First-principles data

A (0 1 0) slab of monoclinic LaBiO3 (P21/c, #14) (12.7 Å thin film) was studied in HSE06 (remark: doubtful: the cells may differ in a second way, such as a distortion that only some of them made, so their differences needn't come from the stated change), where its computed Eg equals 3.47 eV.

Within r2SCAN+rVV10, tetragonal BaScAs (P4/nmm, #129) is found to have a μ_0M_s of 0.099 T and a spin polarization P at the Fermi energy of 16 %.

orthorhombic indium monosulfide (Pnnm, #58) was studied in r2SCAN + SOC, where its Seebeck tensor component Sbb at 900 K without doping equals -741 μV K⁻¹ and its intrinsic Seebeck coefficient along the c axis at 900 K equals -245 μV K⁻¹.

Within r2SCAN, triclinic Ba2CeYTi2N6 (P-1, #2) is found to have a bulk modulus of 94 GPa.